Simulation summary

Compound	Space group	System	Method	Result
Ba4AgAu3	Pmm2	-	r2SCAN meta-GGA	CIELAB lightness 71; a* value 6; CIELAB yellow-blue coordinate b* 8; colour coordinate C* (CIELAB) 10
Pd2YGe2	I4/mmm, tetragonal	-	vdW-DF-C09	mean atomic volume 18 Å³ per atom
GeSi3	P-4m2, tetragonal	(001) surface, terminated by Ge over Si, from the bulk band edges	HSE06 hybrid DFT	surface ionization potential (IP) 5.1 eV
Al3N2P	Imm2, orthorhombic	+0.8% equibiaxial strain in (001)	DFT (PBEsol)	lowest zone-center optical phonon frequency (negative if imaginary) 181.8 cm-1
SnAgRb2Br5	Cmc2_1, orthorhombic	-	r2SCAN+rVV10	heat of formation -1.3 eV/atom
RhScSr3O6	R-3c, rhombohedral	3d core orbital of strontium, reference: strontium, in space group 225	r2SCAN meta-GGA	E_B measured from E_VBM 132.23 eV; core-level ΔE_b -1.97 eV; core-level binding energy shift due to initial-state effects -3.48 eV; final-state contribution to the core-level shift 1.51 eV
HfLiRbS3	Cmcm, orthorhombic	niobium substituting for hafnium	r2SCAN with HSE06 band edges	emission linewidth at 300 K for hole capture by the 0 charge state 0.43 eV
MgPd2	Pnma	-	r2SCAN meta-GGA	volume-normalized absorption cross section of a small nanosphere in water (400–700 nm) 21 μm²/μm³; volume-normalized absorption cross section of a small nanosphere in water (700–1350 nm) 4.5 μm²/μm³